Formula  Symmetry  Case  Functional  Remark  Result
ZnSr₂P₂  Ibam  La replacing Sr, in the growth that favours it most  r2SCAN+rVV10 with HSE06 band edges  -  formation energy E_f of the defect with charge +1 for a Fermi level at the top of the valence band -0.32 eV; formation energy E_f of the defect with charge 0 for a Fermi level at the top of the valence band 1.05 eV
γ-Mg₂GeO₄  -  Cl replacing O, in the growth that favours it most  r2SCAN with HSE06 band edges  -  formation energy E_f of the defect with charge -1 for a Fermi level at the top of the valence band 8.06 eV
olivine-type Mg₂GeSe₄  -  Li replacing Mg, site 4c at 0.23 0.25 0.5, in the growth that favours it most  r2SCAN with HSE06 band edges  -  formation energy E_f of the defect with charge +1 for a Fermi level at the top of the valence band 0.63 eV; formation energy E_f of the defect with charge 0 for a Fermi level at the top of the valence band 0.96 eV; formation energy E_f of the defect with charge -1 for a Fermi level at the top of the valence band 1.35 eV
Ba3In2P4  C2/c  P vacancy, site 8f at 0.16 0.09 0.57, in the growth that favours it most  r2SCAN+rVV10 with HSE06 band edges  -  formation energy E_f of the defect with charge +3 for a Fermi level at the top of the valence band 0.33 eV; formation energy E_f of the defect with charge +2 for a Fermi level at the top of the valence band 0.35 eV; formation energy E_f of the defect with charge +1 for a Fermi level at the top of the valence band 0.40 eV; formation energy E_f of the defect with charge 0 for a Fermi level at the top of the valence band 1.34 eV; formation energy E_f of the defect with charge -1 for a Fermi level at the top of the valence band 2.39 eV
Sr₃BO₃P  P6₃/mmc  N replacing O, in the growth that favours it most  r2SCAN with HSE06 band edges  further charges may be stable  formation energy E_f of the defect with charge 0 for a Fermi level at the top of the valence band 1.36 eV; formation energy E_f of the defect with charge -1 for a Fermi level at the top of the valence band 2.43 eV
AgNa₄F₅  Immm  vacancy on the Na sublattice, site 4i at 0 0 0.4, in the growth that favours it most  r2SCAN with HSE06 band edges  further charges may be stable; Its formation energy is below zero at every Fermi level, so either the crystal takes up this defect in bulk, or a competing phase that would limit it isn't listed  formation energy E_f of the defect with charge 0 for a Fermi level at the top of the valence band -0.72 eV; formation energy E_f of the defect with charge -1 for a Fermi level at the top of the valence band 1.10 eV
Ga₂Zn₃CdAg₂S₈  P1  interstitial H atom, in the growth that favours it most  r2SCAN with HSE06 band edges  -  formation energy E_f of the defect with charge +1 for a Fermi level at the top of the valence band 0.13 eV; formation energy E_f of the defect with charge -1 for a Fermi level at the top of the valence band 4.14 eV
Sr₂BaAs₂  P3̄m1  interstitial H atom, in the growth that favours it most  r2SCAN+rVV10 with HSE06 band edges  -  formation energy E_f of the defect with charge +1 for a Fermi level at the top of the valence band 0.21 eV; formation energy E_f of the defect with charge -1 for a Fermi level at the top of the valence band 2.23 eV